DFT results

tetragonal Cs2RuBr5Cl [I4mm] was studied in HSE06, where its volume per atom equals 36 A^3/atom.

rhombohedral Ba2NiZn [R3m] was studied in r²SCAN+rVV10, where its barrier height for layer gliding equals 0.65 meV/Å^2 and its interlayer sliding barrier (at the harder gap if there are two) equals 0.65 meV/Å^2.